Computed values

Crystal & Space group & Theory & Result \\
\hline
Bi$_4$S$_5$Te & C2/m, monoclinic & PET-OMAD-S (machine-learned potential) & cell volume V 602.5 Å³; number of formula units Z 2 \\
YZr2Rh & P4mm & DFT (LDA) & volume of the unit cell 82.63 Å³; number of formula units Z 1 \\
TlI$_2$Br$_6$ & C2/c, monoclinic & r2SCAN+rVV10 & cell volume (Z = 4) 1282 Å³ \\
CaInPuBr$_6$ & P$\bar{3}$1c, trigonal & r2SCAN+U & unit-cell volume 680.8 Å³; number of formula units Z 2 \\
Li3Ge2Si4N9 & P1 & DFT-r2SCAN & cell volume 181.8 Å³; number of formula units Z 1 \\
Fr$_2$PIBr$_4$ & I4mm, tetragonal & DFT-HSE06 & volume of the conventional unit cell 702.5 Å³; number of atoms in the cell 16 \\
Mg3Ag4In & R-3m & DFT-r2SCAN & unit-cell volume (hexagonal axes) 439.8 Å³; number of atoms in the cell 24 \\
Mn$_3$CrO$_8$ & C2/m, monoclinic & r2SCAN+U & unit cell volume (Z = 2) 223.0 Å³ \\
Cu$_2$GaAlO$_4$ & P$\bar{3}$m1, trigonal & DFT-PBEsol & volume of the unit cell 83.18 Å³; number of atoms in the cell 8; volume per atom 10.40 Å³ \\
Ge$_4$SnSiN$_8$ & R3m, rhombohedral & DFT-PBEsol & unit cell volume (hexagonal axes) 428.7 Å³; number of formula units Z 3 \\
RuWO$_4$ & P2$_1$, monoclinic & DFT-r2SCAN & volume of the conventional unit cell (12 atoms) 130.0 Å³; volume per atom 10.83 Å³ \\
PtCoO2 & R-3m & DFT (LDA) & unit cell volume (hexagonal axes) 117.9 Å³; number of formula units Z 3 \\